Simulation summary

Co2FeAl(110) on top of Ga2AsP(100) [zincblende (110)]; r²SCAN+rVV10; shortest distance across the interface: 2.17 Å; interface dipole potential: 0.539 eV
BaCaS4SeSnSr2 (space group P1); r²SCAN+rVV10; density: 4.07 g/cm³; energy relative to the most stable decomposition products: 67 meV per atom; E_coh per atom: 4.71 eV/atom